Calculated properties

With r2SCAN meta-GGA, we obtain for rhombohedral silver aluminium sulfide (AgAlS2) (R-3m) a vibrational entropy S_vib at T = 50 K of 20.0 J/(mol K), a vibrational entropy S_vib at T = 100 K of 43.6 J/(mol K), a vibrational entropy S_vib at T = 200 K of 86.4 J/(mol K), a vibrational entropy S_vib at T = 298 K of 119.6 J/(mol K), a vibrational entropy S_vib at T = 600 K of 184.4 J/(mol K) and a vibrational entropy S_vib at T = 1000 K of 234.4 J/(mol K).
With r2SCAN+rVV10, we obtain for orthorhombic Cd2ZnTe2Se (Cmc21) a vibrational entropy S_vib at T = 50 K of 51.6 J/(mol K), a vibrational entropy S_vib at T = 100 K of 116.4 J/(mol K), a vibrational entropy S_vib at T = 200 K of 206.4 J/(mol K), a vibrational entropy S_vib at T = 298 K of 263.4 J/(mol K), a vibrational entropy S_vib at T = 600 K of 366.0 J/(mol K) and a vibrational entropy S_vib at T = 1000 K of 442.2 J/(mol K).
Calculations on rhombohedral Mn2GaCr3Se8 (R-3m) with r2SCAN meta-GGA yield a vibrational entropy S_vib at T = 50 K of 43 J/(mol K), a vibrational entropy S_vib at T = 100 K of 151 J/(mol K), a vibrational entropy S_vib at T = 200 K of 336 J/(mol K), a vibrational entropy S_vib at T = 298 K of 463 J/(mol K), a vibrational entropy S_vib at T = 600 K of 699 J/(mol K) and a vibrational entropy S_vib at T = 1000 K of 876 J/(mol K).
With r2SCAN meta-GGA, we obtain for EuAl3(BO3)4 (C2) a vibrational entropy S_vib at T = 50 K of 10 J/(mol K), a vibrational entropy S_vib at T = 100 K of 44 J/(mol K), a vibrational entropy S_vib at T = 200 K of 140 J/(mol K), a vibrational entropy S_vib at T = 298 K of 242 J/(mol K), a vibrational entropy S_vib at T = 600 K of 492 J/(mol K) and a vibrational entropy S_vib at T = 1000 K of 718 J/(mol K).
With r2SCAN+rVV10, we obtain for orthorhombic C4H2O3 (P212121) a vibrational entropy S_vib at T = 50 K of 21.6 J/(mol K), a vibrational entropy S_vib at T = 100 K of 50.4 J/(mol K), a vibrational entropy S_vib at T = 200 K of 93.6 J/(mol K), a vibrational entropy S_vib at T = 298 K of 128.7 J/(mol K), a vibrational entropy S_vib at T = 600 K of 218.7 J/(mol K) and a vibrational entropy S_vib at T = 1000 K of 306.0 J/(mol K).
Calculations on MnAlF5 (C2/c) with r2SCAN+U yield a vibrational entropy S_vib at T = 50 K of 11.9 J/(mol K), a vibrational entropy S_vib at T = 100 K of 41.3 J/(mol K), a vibrational entropy S_vib at T = 200 K of 103.6 J/(mol K), a vibrational entropy S_vib at T = 298 K of 154.7 J/(mol K), a vibrational entropy S_vib at T = 600 K of 261.8 J/(mol K) and a vibrational entropy S_vib at T = 1000 K of 347.9 J/(mol K).
Measurements on TiSi2 (Fddd) find a standard entropy of 61.086 J/(mol K) (298 K). With r2SCAN meta-GGA, we obtain for C49 titanium disilicide (TiSi2) a vibrational entropy S_vib at T = 50 K of 1.2 J/(mol K), a vibrational entropy S_vib at T = 100 K of 9.3 J/(mol K), a vibrational entropy S_vib at T = 200 K of 35.4 J/(mol K), a vibrational entropy S_vib at T = 298 K of 58.5 J/(mol K), a vibrational entropy S_vib at T = 600 K of 106.2 J/(mol K) and a vibrational entropy S_vib at T = 1000 K of 143.4 J/(mol K).
With r2SCAN meta-GGA, we obtain for K3ReO2(CN)4 (P-1) a vibrational entropy S_vib at T = 50 K of 50 J/(mol K), a vibrational entropy S_vib at T = 100 K of 134 J/(mol K), a vibrational entropy S_vib at T = 200 K of 272 J/(mol K), a vibrational entropy S_vib at T = 298 K of 372 J/(mol K), a vibrational entropy S_vib at T = 600 K of 574 J/(mol K) and a vibrational entropy S_vib at T = 1000 K of 736 J/(mol K).
With r2SCAN+U, we obtain for rhombohedral BiNi2ScO6 (R3) a vibrational entropy S_vib at T = 50 K of 9 J/(mol K), a vibrational entropy S_vib at T = 100 K of 38 J/(mol K), a vibrational entropy S_vib at T = 200 K of 116 J/(mol K), a vibrational entropy S_vib at T = 298 K of 187 J/(mol K), a vibrational entropy S_vib at T = 600 K of 339 J/(mol K) and a vibrational entropy S_vib at T = 1000 K of 461 J/(mol K).
Calculations on RbNdO2 (R-3m) with r2SCAN meta-GGA yield a vibrational entropy S_vib at T = 50 K of 14.0 J/(mol K), a vibrational entropy S_vib at T = 100 K of 40.4 J/(mol K), a vibrational entropy S_vib at T = 200 K of 86.0 J/(mol K), a vibrational entropy S_vib at T = 298 K of 119.6 J/(mol K), a vibrational entropy S_vib at T = 600 K of 185.2 J/(mol K) and a vibrational entropy S_vib at T = 1000 K of 235.2 J/(mol K).
In experiments on MnO (manganosite, Fm-3m), the standard entropy is 59.7 J/(mol K) (298 K). With r2SCAN+U, we obtain for wurtzite manganese(II) oxide (MnO) a vibrational entropy S_vib at T = 50 K of 4.8 J/(mol K), a vibrational entropy S_vib at T = 100 K of 14.4 J/(mol K), a vibrational entropy S_vib at T = 200 K of 32.6 J/(mol K), a vibrational entropy S_vib at T = 298 K of 47.6 J/(mol K), a vibrational entropy S_vib at T = 600 K of 79.0 J/(mol K) and a vibrational entropy S_vib at T = 1000 K of 103.6 J/(mol K).
Calculations on monoclinic Ca2CrSbO6 (P21/c) with r2SCAN+U yield a vibrational entropy S_vib at T = 50 K of 6 J/(mol K), a vibrational entropy S_vib at T = 100 K of 34 J/(mol K), a vibrational entropy S_vib at T = 200 K of 109 J/(mol K), a vibrational entropy S_vib at T = 298 K of 178 J/(mol K), a vibrational entropy S_vib at T = 600 K of 328 J/(mol K) and a vibrational entropy S_vib at T = 1000 K of 449 J/(mol K).
With r2SCAN meta-GGA, we obtain for cubic Zr3SnO8 (P-43m) a vibrational entropy S_vib at T = 50 K of 11 J/(mol K), a vibrational entropy S_vib at T = 100 K of 48 J/(mol K), a vibrational entropy S_vib at T = 200 K of 138 J/(mol K), a vibrational entropy S_vib at T = 298 K of 220 J/(mol K), a vibrational entropy S_vib at T = 600 K of 397 J/(mol K) and a vibrational entropy S_vib at T = 1000 K of 542 J/(mol K).
With r2SCAN meta-GGA, we obtain for monoclinic Mg3Al2N4 (C2/c) a vibrational entropy S_vib at T = 50 K of 2.7 J/(mol K), a vibrational entropy S_vib at T = 100 K of 18.0 J/(mol K), a vibrational entropy S_vib at T = 200 K of 70.2 J/(mol K), a vibrational entropy S_vib at T = 298 K of 123.3 J/(mol K), a vibrational entropy S_vib at T = 600 K of 251.1 J/(mol K) and a vibrational entropy S_vib at T = 1000 K of 358.2 J/(mol K).
Calculations on hexagonal Zr6AlTe2 (P-62m) with r2SCAN meta-GGA yield a vibrational entropy S_vib at T = 50 K of 33.3 J/(mol K), a vibrational entropy S_vib at T = 100 K of 111.6 J/(mol K), a vibrational entropy S_vib at T = 200 K of 234.9 J/(mol K), a vibrational entropy S_vib at T = 298 K of 317.7 J/(mol K), a vibrational entropy S_vib at T = 600 K of 469.8 J/(mol K) and a vibrational entropy S_vib at T = 1000 K of 583.2 J/(mol K).
Calculations on Hf2Ag (I4/mmm) with r2SCAN meta-GGA yield a vibrational entropy S_vib at T = 50 K of 18.0 J/(mol K), a vibrational entropy S_vib at T = 100 K of 51.9 J/(mol K), a vibrational entropy S_vib at T = 200 K of 97.8 J/(mol K), a vibrational entropy S_vib at T = 298 K of 126.3 J/(mol K), a vibrational entropy S_vib at T = 600 K of 177.9 J/(mol K) and a vibrational entropy S_vib at T = 1000 K of 216.0 J/(mol K).
Calculations on Sr2YFe3O8 (P4/mmm) with r2SCAN+U yield a vibrational entropy S_vib at T = 50 K of 18 J/(mol K), a vibrational entropy S_vib at T = 100 K of 76 J/(mol K), a vibrational entropy S_vib at T = 200 K of 202 J/(mol K), a vibrational entropy S_vib at T = 298 K of 305 J/(mol K), a vibrational entropy S_vib at T = 600 K of 522 J/(mol K) and a vibrational entropy S_vib at T = 1000 K of 694 J/(mol K).
With r2SCAN meta-GGA, we obtain for hexagonal LuTa7O19 (P-6c2) a vibrational entropy S_vib at T = 50 K of 46 J/(mol K), a vibrational entropy S_vib at T = 100 K of 146 J/(mol K), a vibrational entropy S_vib at T = 200 K of 359 J/(mol K), a vibrational entropy S_vib at T = 298 K of 540 J/(mol K), a vibrational entropy S_vib at T = 600 K of 937 J/(mol K) and a vibrational entropy S_vib at T = 1000 K of 1264 J/(mol K).
Calculations on tetragonal Ir2TiAl (I4/mmm) with r2SCAN meta-GGA yield a vibrational entropy S_vib at T = 50 K of 11.6 J/(mol K), a vibrational entropy S_vib at T = 100 K of 38.0 J/(mol K), a vibrational entropy S_vib at T = 200 K of 86.4 J/(mol K), a vibrational entropy S_vib at T = 298 K of 121.2 J/(mol K), a vibrational entropy S_vib at T = 600 K of 187.6 J/(mol K) and a vibrational entropy S_vib at T = 1000 K of 238.0 J/(mol K).
With r2SCAN meta-GGA, we obtain for rhombohedral Sc2SiS (R-3m) a vibrational entropy S_vib at T = 50 K of 4.0 J/(mol K), a vibrational entropy S_vib at T = 100 K of 22.8 J/(mol K), a vibrational entropy S_vib at T = 200 K of 66.0 J/(mol K), a vibrational entropy S_vib at T = 298 K of 100.0 J/(mol K), a vibrational entropy S_vib at T = 600 K of 165.6 J/(mol K) and a vibrational entropy S_vib at T = 1000 K of 215.6 J/(mol K).
With r2SCAN+rVV10, we obtain for monoclinic C2H6ClCuSe (P21/c) a vibrational entropy S_vib at T = 50 K of 28 J/(mol K), a vibrational entropy S_vib at T = 100 K of 73 J/(mol K), a vibrational entropy S_vib at T = 200 K of 143 J/(mol K), a vibrational entropy S_vib at T = 298 K of 194 J/(mol K), a vibrational entropy S_vib at T = 600 K of 305 J/(mol K) and a vibrational entropy S_vib at T = 1000 K of 407 J/(mol K).
Calculations on monoclinic calcium aluminum pentahydride (CaAlH5) (P21/c) with r2SCAN meta-GGA yield a vibrational entropy S_vib at T = 50 K of 3.5 J/(mol K), a vibrational entropy S_vib at T = 100 K of 16.1 J/(mol K), a vibrational entropy S_vib at T = 200 K of 43.4 J/(mol K), a vibrational entropy S_vib at T = 298 K of 68.6 J/(mol K), a vibrational entropy S_vib at T = 600 K of 137.9 J/(mol K) and a vibrational entropy S_vib at T = 1000 K of 208.6 J/(mol K).
With r2SCAN meta-GGA, we obtain for Zr4CuP (P4/mcc) a vibrational entropy S_vib at T = 50 K of 14.4 J/(mol K), a vibrational entropy S_vib at T = 100 K of 60.0 J/(mol K), a vibrational entropy S_vib at T = 200 K of 139.8 J/(mol K), a vibrational entropy S_vib at T = 298 K of 194.4 J/(mol K), a vibrational entropy S_vib at T = 600 K of 295.8 J/(mol K) and a vibrational entropy S_vib at T = 1000 K of 371.4 J/(mol K).
Calculations on rhombohedral CdInSbSe (R3m) with r2SCAN+rVV10 yield a vibrational entropy S_vib at T = 50 K of 36.8 J/(mol K), a vibrational entropy S_vib at T = 100 K of 79.6 J/(mol K), a vibrational entropy S_vib at T = 200 K of 139.2 J/(mol K), a vibrational entropy S_vib at T = 298 K of 176.8 J/(mol K), a vibrational entropy S_vib at T = 600 K of 245.6 J/(mol K) and a vibrational entropy S_vib at T = 1000 K of 296.0 J/(mol K).
With r2SCAN meta-GGA, we obtain for monoclinic Cu2SnS2 (Pm) a vibrational entropy S_vib at T = 50 K of 41.5 J/(mol K), a vibrational entropy S_vib at T = 100 K of 89.5 J/(mol K), a vibrational entropy S_vib at T = 200 K of 157.5 J/(mol K), a vibrational entropy S_vib at T = 298 K of 203.5 J/(mol K), a vibrational entropy S_vib at T = 600 K of 287.5 J/(mol K) and a vibrational entropy S_vib at T = 1000 K of 351.0 J/(mol K).
Calculations on cubic BaCu13 (Fm-3c) with r2SCAN meta-GGA yield a vibrational entropy S_vib at T = 50 K of 42 J/(mol K), a vibrational entropy S_vib at T = 100 K of 158 J/(mol K), a vibrational entropy S_vib at T = 200 K of 351 J/(mol K), a vibrational entropy S_vib at T = 298 K of 480 J/(mol K), a vibrational entropy S_vib at T = 600 K of 718 J/(mol K) and a vibrational entropy S_vib at T = 1000 K of 896 J/(mol K).
With r2SCAN+rVV10, we obtain for C4H6CuO6 (P21/c) a vibrational entropy S_vib at T = 50 K of 19 J/(mol K), a vibrational entropy S_vib at T = 100 K of 61 J/(mol K), a vibrational entropy S_vib at T = 200 K of 138 J/(mol K), a vibrational entropy S_vib at T = 298 K of 202 J/(mol K), a vibrational entropy S_vib at T = 600 K of 364 J/(mol K) and a vibrational entropy S_vib at T = 1000 K of 524 J/(mol K).
Calculations on orthorhombic BiAuO3 (Pnma) with r2SCAN+rVV10 yield a vibrational entropy S_vib at T = 50 K of 16.0 J/(mol K), a vibrational entropy S_vib at T = 100 K of 42.5 J/(mol K), a vibrational entropy S_vib at T = 200 K of 89.0 J/(mol K), a vibrational entropy S_vib at T = 298 K of 126.0 J/(mol K), a vibrational entropy S_vib at T = 600 K of 203.0 J/(mol K) and a vibrational entropy S_vib at T = 1000 K of 264.5 J/(mol K).
Calculations on monoclinic Bi5CuS8 (C2) with r2SCAN meta-GGA yield a vibrational entropy S_vib at T = 50 K of 102 J/(mol K), a vibrational entropy S_vib at T = 100 K of 231 J/(mol K), a vibrational entropy S_vib at T = 200 K of 424 J/(mol K), a vibrational entropy S_vib at T = 298 K of 552 J/(mol K), a vibrational entropy S_vib at T = 600 K of 790 J/(mol K) and a vibrational entropy S_vib at T = 1000 K of 966 J/(mol K).
Calculations on NaMnP (P4/nmm) with r2SCAN meta-GGA yield a vibrational entropy S_vib at T = 50 K of 5.7 J/(mol K), a vibrational entropy S_vib at T = 100 K of 24.6 J/(mol K), a vibrational entropy S_vib at T = 200 K of 61.8 J/(mol K), a vibrational entropy S_vib at T = 298 K of 88.2 J/(mol K), a vibrational entropy S_vib at T = 600 K of 138.3 J/(mol K) and a vibrational entropy S_vib at T = 1000 K of 176.1 J/(mol K).
In experiments on MnF2 (P42/mnm), the standard entropy is 22.05 cal/(mol K) (298.15 K, calorimetry). With r2SCAN+U, we obtain for MnF2 (Pbcn) a vibrational entropy S_vib at T = 50 K of 5.7 J/(mol K), a vibrational entropy S_vib at T = 100 K of 21.3 J/(mol K), a vibrational entropy S_vib at T = 200 K of 53.1 J/(mol K), a vibrational entropy S_vib at T = 298 K of 78.0 J/(mol K), a vibrational entropy S_vib at T = 600 K of 126.6 J/(mol K) and a vibrational entropy S_vib at T = 1000 K of 164.1 J/(mol K).
With r2SCAN meta-GGA, we obtain for tetragonal Ti2Si (I4/mcm) a vibrational entropy S_vib at T = 50 K of 1.5 J/(mol K), a vibrational entropy S_vib at T = 100 K of 12.0 J/(mol K), a vibrational entropy S_vib at T = 200 K of 40.8 J/(mol K), a vibrational entropy S_vib at T = 298 K of 64.8 J/(mol K), a vibrational entropy S_vib at T = 600 K of 113.1 J/(mol K) and a vibrational entropy S_vib at T = 1000 K of 150.6 J/(mol K).